Calculated properties

Calculations on Fe3Co3Ga2 (space group No. 166) with SevenNet-l3i5 (machine-learned potential) (remark: not the ground state) yield a unit cell volume (hexagonal axes, 24 atoms) of 282.9 Å³. Calculations on V3W5 (space group No. 229) with PET-OMat-S (machine-learned potential) yield a conventional cell volume (Z = 2) of 241.5 Å³. Calculations on Ga2Ge7 (space group No. 166) with r2SCAN yield a unit-cell volume (hexagonal axes) of 2435 Å³, a number of atoms in the cell of 108 and a volume per atom of 22.55 Å³. With r²SCAN+U, we obtain for SrBiMnFeO6 (space group No. 146) a unit cell volume (hexagonal axes) of 350.7 Å³ and a number of formula units Z of 3. With PBEsol, we obtain for Fe5Pt4Pd (space group Pmmm) a unit cell volume of 133.6 Å³ and a number of formula units Z of 1. With HSE06, we obtain for CaRuNiGa2 (space group No. 119) a cell volume V of 176.8 Å³ and a number of atoms in the cell of 10. Calculations on Ni5Mn3 (space group I4/mmm) with PBEsol yield a volume of the unit cell of 181.3 Å³ and a number of atoms in the cell of 16. With r²SCAN+U, we obtain for reppiaite (Mn5V2O8(OH)4) a unit cell volume of 488.5 Å³, a number of formula units Z of 2 and a volume per atom of 10.62 Å³. With PET-OMat-S (machine-learned potential), we obtain for cinnabar-type CdTe a unit cell volume of 193.9 Å³ and a number of formula units Z of 3. With HSE06, we obtain for Ca2Ir2RuAu (space group C2/m) a unit cell volume (12 atoms) of 219.9 Å³ and a volume per atom of 18.33 Å³. Calculations on Er2RhSi3 (space group No. 194) with r²SCAN+rVV10 yield a cell volume V of 439.7 Å³ and a number of formula units Z of 4. With r2SCAN, we obtain for CaMgYZn (space group P4mm) a unit cell volume of 105.6 Å³ and a number of atoms in the cell of 4. With MACE-MPA-0+D3(BJ) (machine-learned potential), we obtain for MgZn5O6 (space group No. 8) a unit cell volume of 290.4 Å³, a number of formula units Z of 2 and a volume per atom of 12.10 Å³. With r²SCAN+D3(BJ), we obtain for Hf4ZrTi3S16 (space group P-3m1) a volume of the unit cell of 509.5 Å³ and a number of formula units Z of 1. Calculations on Sr2CaS3 (space group No. 164) with r2SCAN yield a volume of the conventional unit cell of 156.8 Å³, a number of atoms in the cell of 6 and a volume per atom of 26.14 Å³. With PET-MAD-S 1.6 (machine-learned potential), we obtain for K3AsS4 (space group No. 217) a unit cell volume (16 atoms) of 451.0 Å³.